Simulation summary

1. A-type scandium oxide: DFT-PBEsol volume of the conventional unit cell 54.33 Å³, number of atoms in the cell 5
2. molybdenum zirconium sulfide Mo3ZrS8 in P-6m2: DFT (LDA) volume of the conventional unit cell 213.1 Å³, number of formula units Z 1